First-principles data

| formula | space group | case | method | remark | result |
|---|---|---|---|---|---|
| Al$_{3}$NPAs | Cm, No. 8 | - | PET-OMAD-S (machine-learned potential) | - | volume per atom 17.1 Å^3/atom |
| Ru2CoAl3 | P4/mmm | (101) surface, 8.4 Å film | HISS | doubtful: the cells may be in different spin or electronic states, so their differences needn't come from the stated change | average DOS within approximately ±0.2 eV of the Fermi level 0.194 states/eV per atom |